{"formula": "SrCu2Al3", "sg": "P6/mmm", "xc": "DFT (LDA)", "calculated band-gap energy [eV]": 0.0}
{"formula": "UCe2P3", "sg": "P-3m1", "xc": "DFT-HSE06", "calculated band-gap energy [eV]": 0.0}
{"formula": "VInMgCl6", "sg": "P312", "case": "(11-20) surface, slab thickness = 12.6 Å", "xc": "N12-SX", "calculated band-gap energy [eV]": 2.3}
{"formula": "Pb4SrBa", "sg": "P2/m", "xc": "DFT-r2SCAN", "calculated band-gap energy [eV]": 0.0}
{"formula": "YBaK2Se3Br", "sg": "P2_1/m", "xc": "DFT-HSE06", "calculated band-gap energy [eV]": 2.8}
{"formula": "Hg2Zn2SeTe3", "sg": "P3m1", "xc": "HISS", "calculated band-gap energy [eV]": 0.7}
{"formula": "SnH6C2OSF2", "sg": "P-1", "xc": "DFT-HSE06", "calculated band-gap energy [eV]": 5.1}
{"formula": "PtTi2Se6", "sg": "C2/m", "case": "at p = 1.5 GPa", "xc": "HISS", "remark": "doubtful", "calculated band-gap energy [eV]": 0.3}